r2SCAN predicts that monoclinic K4Se4Th (C2/m) has a Debye temperature ΘD from the average sound velocity of 165.0 K.
r2SCAN predicts that orthorhombic IrV11 (Immm) has a Debye temperature ΘD from the average sound velocity of 392.7 K.
PBEsol gives orthorhombic Ba2Br5 (Ibam) a Debye temperature ΘD from the average sound velocity of 179.4 K.
PBEsol predicts that monoclinic LiNaPb2S3 (Cm) has a Debye temperature ΘD from the average sound velocity of 193.8 K.
r2SCAN gives monoclinic niobium diarsenide (C2/m) (initial structure: C2) a Debye temperature ΘD from the average sound velocity of 453.2 K.
PBEsol gives VRhTe (F-43m) a Debye temperature ΘD from the average sound velocity of 221.1 K.